Simulation summary

LDA predicts that CsRbLi2Te2 (P4mm) has a min. optical phonon freq. at Γ (imag. as negative) of 54.12 cm^-1.